formula  space group  theory  result
BaB2O4  R3c  DFT-r2SCAN  frequency of the strongest IR mode 1258 cm^-1; intensity of the strongest infrared line 1734 km/mol; sum of infrared (IR) band intensities 5316 km/mol; ω_LO,max 1548 cm^-1
CaInAlS4  #63  DFT-r2SCAN  frequency of the strongest IR mode 426 cm^-1; intensity of the strongest infrared line 624 km/mol; sum of infrared (IR) band intensities 2988 km/mol; ω_LO,max 502 cm^-1
NdCuO2  #166  DFT-r2SCAN  frequency of the strongest IR mode 296 cm^-1; intensity of the strongest infrared line 1267 km/mol; sum of infrared (IR) band intensities 2184 km/mol; ω_LO,max 710 cm^-1
SbSe2  #12  r2SCAN+rVV10 and r2SCAN  frequency of the strongest IR mode 41 cm^-1; intensity of the strongest infrared line 696 km/mol; sum of infrared (IR) band intensities 1082 km/mol; ω_LO,max 236 cm^-1
YCuW2O8  #2  DFT-r2SCAN  frequency of the strongest IR mode 794 cm^-1; intensity of the strongest infrared line 2738 km/mol; sum of infrared (IR) band intensities 11313 km/mol; ω_LO,max 917 cm^-1
Ba4Bi2O  #107  r2SCAN+rVV10 and r2SCAN  frequency of the strongest IR mode 201 cm^-1; intensity of the strongest infrared line 1524 km/mol; sum of infrared (IR) band intensities 2839 km/mol; ω_LO,max 244 cm^-1
NiCO4  #4  r2SCAN+U and HSE06  frequency of the strongest IR mode 1316 cm^-1; intensity of the strongest infrared line 1730 km/mol; sum of infrared (IR) band intensities 4128 km/mol; ω_LO,max 1645 cm^-1
NaMo6Cl13  #2  r2SCAN+U+rVV10 and r2SCAN+U  frequency of the strongest IR mode 328 cm^-1; intensity of the strongest infrared line 281 km/mol; sum of infrared (IR) band intensities 2179 km/mol; ω_LO,max 382 cm^-1
Al2MoO6  #136  DFT-r2SCAN  frequency of the strongest IR mode 349 cm^-1; intensity of the strongest infrared line 3338 km/mol; sum of infrared (IR) band intensities 13333 km/mol; ω_LO,max 851 cm^-1
Sr2MgSbAs  #36  r2SCAN+rVV10 and r2SCAN  frequency of the strongest IR mode 258 cm^-1; intensity of the strongest infrared line 247 km/mol; sum of infrared (IR) band intensities 1275 km/mol; ω_LO,max 280 cm^-1
Mg2ScTaO6  R3  DFT-r2SCAN  frequency of the strongest IR mode 410 cm^-1; intensity of the strongest infrared line 1703 km/mol; sum of infrared (IR) band intensities 10572 km/mol; ω_LO,max 799 cm^-1
GaPOS3  P1  DFT-r2SCAN  frequency of the strongest IR mode 978 cm^-1; intensity of the strongest infrared line 1126 km/mol; sum of infrared (IR) band intensities 3331 km/mol; ω_LO,max 1039 cm^-1
HgZn3S4  Pmn21  DFT-r2SCAN  frequency of the strongest IR mode 245 cm^-1; intensity of the strongest infrared line 700 km/mol; sum of infrared (IR) band intensities 2294 km/mol; ω_LO,max 340 cm^-1
magnesium germanium arsenide (MgGeAs2)  #122  DFT-r2SCAN  frequency of the strongest IR mode 293 cm^-1; intensity of the strongest infrared line 630 km/mol; sum of infrared (IR) band intensities 952 km/mol; ω_LO,max 322 cm^-1
Cd2ZnS3  #44  DFT-r2SCAN  frequency of the strongest IR mode 235 cm^-1; intensity of the strongest infrared line 555 km/mol; sum of infrared (IR) band intensities 1686 km/mol; ω_LO,max 325 cm^-1
AgMgP2O7  #5  r2SCAN and HSE06  frequency of the strongest IR mode 1003 cm^-1; intensity of the strongest infrared line 3098 km/mol; sum of infrared (IR) band intensities 10013 km/mol; ω_LO,max 1246 cm^-1
GeAs2O7  P-1  DFT-r2SCAN  frequency of the strongest IR mode 851 cm^-1; intensity of the strongest infrared line 1053 km/mol; sum of infrared (IR) band intensities 6545 km/mol; ω_LO,max 983 cm^-1
ZrNF  P21/c  DFT-r2SCAN  frequency of the strongest IR mode 460 cm^-1; intensity of the strongest infrared line 1467 km/mol; sum of infrared (IR) band intensities 4316 km/mol; ω_LO,max 829 cm^-1
potassium plumbite (K2PbO2)  #2  DFT-r2SCAN  frequency of the strongest IR mode 375 cm^-1; intensity of the strongest infrared line 442 km/mol; sum of infrared (IR) band intensities 1894 km/mol; ω_LO,max 540 cm^-1
KCo2Se2  #139  r2SCAN and PBEsol+U  frequency of the strongest IR mode 113 cm^-1; intensity of the strongest infrared line 94.9 km/mol; sum of infrared (IR) band intensities 192 km/mol
Sm2SCl4  #15  DFT-r2SCAN  frequency of the strongest IR mode 221 cm^-1; intensity of the strongest infrared line 404 km/mol; sum of infrared (IR) band intensities 1924 km/mol; ω_LO,max 328 cm^-1
CuMgCoF6  C2/c  r2SCAN+U and HSE06  frequency of the strongest IR mode 396 cm^-1; intensity of the strongest infrared line 523 km/mol; sum of infrared (IR) band intensities 2192 km/mol; ω_LO,max 594 cm^-1
ZnTe6O13  R-3  DFT-r2SCAN  frequency of the strongest IR mode 303 cm^-1; intensity of the strongest infrared line 2921 km/mol; sum of infrared (IR) band intensities 19986 km/mol; ω_LO,max 789 cm^-1
dicalcium germanide (Ca2Ge)  #62  DFT-r2SCAN  frequency of the strongest IR mode 133 cm^-1; intensity of the strongest infrared line 309 km/mol; sum of infrared (IR) band intensities 1098 km/mol; ω_LO,max 227 cm^-1
Rb2Pb(SeO4)2  #166  DFT-r2SCAN  frequency of the strongest IR mode 824 cm^-1; intensity of the strongest infrared line 2679 km/mol; sum of infrared (IR) band intensities 5287 km/mol; ω_LO,max 928 cm^-1
defect chalcopyrite cadmium gallium telluride  #82  r2SCAN+rVV10 and r2SCAN  frequency of the strongest IR mode 194 cm^-1; intensity of the strongest infrared line 281 km/mol; sum of infrared (IR) band intensities 1019 km/mol; ω_LO,max 225 cm^-1
LaTiF7  #14  DFT-r2SCAN  frequency of the strongest IR mode 542 cm^-1; intensity of the strongest infrared line 1089 km/mol; sum of infrared (IR) band intensities 4665 km/mol; ω_LO,max 699 cm^-1
TiMnPtAl  #216  DFT-r2SCAN  frequency of the strongest IR mode 270 cm^-1; intensity of the strongest infrared line 3068 km/mol; sum of infrared (IR) band intensities 4068 km/mol; ω_LO,max 360 cm^-1
bismuth niobate (BiNbO4)  #88  DFT-r2SCAN  frequency of the strongest IR mode 602 cm^-1; intensity of the strongest infrared line 4342 km/mol; sum of infrared (IR) band intensities 8894 km/mol; ω_LO,max 801 cm^-1
MnPd3O8  #166  r2SCAN and HSE06  frequency of the strongest IR mode 524 cm^-1; intensity of the strongest infrared line 3438 km/mol; sum of infrared (IR) band intensities 9844 km/mol; ω_LO,max 662 cm^-1
melilite-type Er2Be2GeO7  -  DFT-r2SCAN  frequency of the strongest IR mode 780 cm^-1; intensity of the strongest infrared line 1201 km/mol; sum of infrared (IR) band intensities 8587 km/mol; ω_LO,max 1030 cm^-1
tetragonal spinel nickel rhodite  -  r2SCAN+U and HSE06  frequency of the strongest IR mode 505 cm^-1; intensity of the strongest infrared line 2144 km/mol; sum of infrared (IR) band intensities 3974 km/mol; ω_LO,max 641 cm^-1